With DFT-r2SCAN, we obtain for LiHfSbS₄ (space group No. 74) a m_h* along c of 0.25 mₑ, a hole effective mass along the a axis of 0.47 mₑ and a b-axis hole effective mass of 0.64 mₑ.

Calculations on ordered InTe₀.₇₅Se₀.₂₅ (space group No. 31) with r2SCAN+rVV10 yield a hole effective mass along the a axis of 0.29 mₑ, a b-axis hole effective mass of 0.32 mₑ and a m_h* along c of 0.93 mₑ.